DFT results

We ran r²SCAN+rVV10 on a neutral Si vacancy in orthorhombic SiSe2 [Ibam] (Si-rich) and found that its change of net moment is 0.0 μB.
When a neutral cobalt vacancy (VCo) in Co1 Mg14 Mn1 O16 [P4/mmm] (Co-rich growth conditions) is calculated with r²SCAN+U, the change of net moment is 1 μB.
We ran r²SCAN+rVV10 on a neutral carbon vacancy (VC) in C$_6$H$_8$CdCl$_2$N$_2$ [P2$_1$/m] (carbon-rich environment, lattice site 4f at (x, y, z) = (0.21, 0.16, 0.52)) and found that its change of net moment is 0.0 μB.
When a neutral hafnium vacancy (VHf) in ordered Hf$_{0.875}$Ti$_{0.125}$O$_2$ [P1] (Wyckoff 1a, (x, y, z) = (0.97, 0.99, 0.49), Hf-rich chemical potentials) is calculated with r²SCAN, the change of net moment is 0.0 μB.
When a neutral tin vacancy (VSn) in Cs2 S1 Se2 Sn1 [C2/m] (Sn-rich growth conditions) is calculated with r²SCAN+rVV10, the change of net moment is 0.0 μB.
When a neutral zinc vacancy (VZn) in zinc azide [P2$_1$/c] (Zn-rich growth conditions) is calculated with r²SCAN+rVV10, the change of net moment is 0.0 μB.